First-principles data

Within PET-OMAD-S (machine-learned potential), SnIrZrLi (No. 131) is found to have an energy relative to the F-43m order of 242.4 meV/atom.
BiSnAg (No. 215) was studied in HSE12+SOC (remark: doubtful: it includes the strain energy of another functional's geometry), where its energy relative to the F-43m order equals 4.016 meV/atom.